Simulation summary

AuSr2P (#225); WC; unit-cell volume: 406.9 Å³; number of formula units Z: 4; volume per atom: 25.43 Å³
Ga3AlLa4 (#8); CHGNet 0.3.0 (machine-learned potential) (remark: doubtful: it relaxed to a cell whose proportions differ from the given one's by over 8%); unit-cell volume (16 atoms): 453.5 Å³
Zn5S2SeTe2 (#8); PET-OMAD-S (machine-learned potential); unit-cell volume: 461.7 Å³; number of formula units Z: 2
Zn2Hg2Cd3Te7 (#160); Stillinger-Weber (force field); unit-cell volume (hexagonal axes, Z = 3): 1350 Å³
Ca2SO (P4/mmm); vdW-DF-C09; unit-cell volume: 74.08 Å³; number of atoms in the cell: 4; volume per atom: 18.52 Å³
Zn3Ga2RuLa3 (#189); SOGGA; unit-cell volume: 185.9 Å³; number of atoms in the cell: 9
Ta2RhPd (P4/mmm); PBEsol; unit-cell volume (4 atoms): 62.33 Å³; volume per atom: 15.58 Å³
L12 Fe3Pt (Pm-3m); PBEsol; unit-cell volume (Z = 1): 49.54 Å³
TiNbCu6 (P4/mmm); PBEsol; unit-cell volume (Z = 1): 101.5 Å³
TaKF6 (#225); HSE06; unit-cell volume (32 atoms): 763.6 Å³; volume per atom: 23.86 Å³
Mn(NH2SO3)2·4H2O (#14); r²SCAN+U+rVV10; unit-cell volume: 476.8 Å³; number of atoms in the cell: 54
FeLiF4 (#15); r²SCAN+U; unit-cell volume: 323.3 Å³; number of atoms in the cell: 24; volume per atom: 13.47 Å³
Bi2AuK2Cs3 (#12); PBEsol; unit-cell volume: 665.5 Å³; number of formula units Z: 2; volume per atom: 41.60 Å³
willemite-II Si3N4; PET-OMAD-S+D3(BJ) (machine-learned potential); unit-cell volume (28 atoms): 265.5 Å³; volume per atom: 9.483 Å³
Mn3WP6O24 (#146); r²SCAN+U; unit-cell volume (hexagonal axes): 1250 Å³; number of formula units Z: 3
Li2NpS3 (C2/m); r2SCAN; unit-cell volume (24 atoms): 481.7 Å³; volume per atom: 20.07 Å³